DFT results

Compound	Symmetry	Functional	Plasma frequency [eV]	Rms Fermi velocity [×10⁵ m/s]	Resistivity times mean free path [×10⁻¹⁶ Ω m²]	Lowest plasma frequency [eV]	Highest plasma frequency [eV]	Resistivity times mean free path along best axis [×10⁻¹⁶ Ω m²]
Pu₄Cl₅F₄	I4/m	r²SCAN+U	0.55	0.48	86.3	0.39	0.78	42.5
YMoON₂	P1	r2SCAN	1.96	2.66	36.6	1.48	2.41	25.4
LaMgNiSn₂	P4/nmm	r2SCAN	3.53	5.52	24.0	1.80	4.13	18.0
La2Pd3Au	Fmmm	r2SCAN	3.54	4.80	20.1	3.15	3.83	15.9